{"compound": "ordered Sc0.5In0.5N", "space_group": "R3m, #160", "system": "-1.6% biaxial strain in the (0001) plane", "method": "GGA-PBEsol", "elastic stiffness constant C33 [GPa]": 252.7, "elastic stiffness constant C44 [GPa]": 29.69, "energy relative to the unstrained structure [meV/atom]": 6.678, "average in-plane stress (tensile positive) [GPa]": -4.524, "Poisson's ratio (Voigt–Reuss–Hill average)": 0.370, "longitudinal wave speed c_L in a polycrystal [km s⁻¹]": 6.294}
{"compound": "CsPd3HgS2", "space_group": "R-3m", "method": "r2SCAN meta-GGA", "formation energy per atom [eV atom⁻¹]": -0.60}
{"compound": "P3Sn4", "space_group": "R-3m, #166", "method": "anisotropic Eliashberg theory in PBEsol", "T_c obtained by solving the anisotropic Eliashberg equations [K]": 0.3}
{"compound": "Na2CuAs", "space_group": "Cmcm", "method": "r²SCAN+rVV10", "ε_s": 14.7}